DFT results

Calculations on Ca5 Nb4 O19 Rb1 Ta2 in No. 26 with r²SCAN yield a cell volume V (62 atoms) of 820.9 Å³.